Computed values

C15 TaV<sub>2</sub> (space group Fd-3m)
functional: GGA-PBE
formation energy: -0.11 eV atom⁻¹

SrPt<sub>2</sub>Al<sub>2</sub> (space group I4/mmm)
functional: r²SCAN
formation energy: -1.07 eV atom⁻¹

LiB<sub>2</sub>C<sub>2</sub> (space group P-3m1)
functional: r²SCAN+rVV10
formation energy: -0.04 eV atom⁻¹

TiNbRu<sub>2</sub> (space group P4/mmm)
functional: GGA-PBEsol
formation energy: -0.48 eV atom⁻¹

MnPt (space group P4/mmm)
functional: r²SCAN
formation energy: -0.76 eV atom⁻¹

GaBN<sub>2</sub> (space group I-42d)
functional: HSE
formation energy: -0.71 eV atom⁻¹

HgTi2Si2N5 (space group P-3m1)
functional: r²SCAN+rVV10
formation energy: -1.37 eV atom⁻¹

Pb<sub>2</sub>PoSe (space group P4/mmm)
functional: r²SCAN+rVV10
formation energy: -0.44 eV atom⁻¹

SrPd<sub>2</sub>Ge (space group R-3m)
functional: r²SCAN
formation energy: -0.71 eV atom⁻¹

TaZn<sub>3</sub> (space group Pm-3m)
functional: r²SCAN
formation energy: -0.11 eV atom⁻¹

VNiP (space group P-62m), non-spin-polarized
functional: r²SCAN
formation energy: -0.79 eV atom⁻¹

Li<sub>2</sub>CaC (space group Fm-3m)
functional: r²SCAN
formation energy: 0.47 eV atom⁻¹

L12 AuPd<sub>3</sub>
functional: GGA-PBEsol
formation energy: -0.05 eV atom⁻¹

Ga<sub>4</sub>As<sub>3</sub>SCl (space group Pmn2<sub>1</sub>)
functional: vdW-DF3-opt2
formation energy: -0.53 eV atom⁻¹

RbAg<sub>2</sub>NbS<sub>4</sub> (space group C2/m)
functional: r²SCAN+rVV10
formation energy: -0.82 eV atom⁻¹

Al<sub>5</sub>CrO<sub>6</sub>(OH)<sub>6</sub> (space group P2<sub>1</sub>/m)
functional: r²SCAN+U
formation energy: -2.46 eV atom⁻¹

Mg<sub>2</sub>(BH<sub>4</sub>)<sub>3</sub>H (space group R32)
functional: GGA-PBE
formation energy: -0.21 eV atom⁻¹

RbC<sub>2</sub>O<sub>4</sub>F (space group Pmc2<sub>1</sub>)
functional: r²SCAN
formation energy: -1.71 eV atom⁻¹

LiYbBi (space group Pnma)
functional: r²SCAN+rVV10
formation energy: -0.90 eV atom⁻¹

Be4PbAs3 (space group P4/mmm)
functional: r²SCAN
formation energy: -0.05 eV atom⁻¹

LaSc<sub>3</sub>As<sub>4</sub> (space group Pm-3m)
functional: optB88-vdW
formation energy: -1.37 eV atom⁻¹

LaPd<sub>4</sub>Sb<sub>12</sub> (space group Im-3)
functional: r²SCAN
formation energy: -0.34 eV atom⁻¹

ThRhIn<sub>5</sub> (space group P4/mmm)
functional: r²SCAN+rVV10
formation energy: -0.50 eV atom⁻¹

SrPt<sub>2</sub>As<sub>2</sub> (space group P2<sub>1</sub>/c)
functional: r²SCAN
formation energy: -0.85 eV atom⁻¹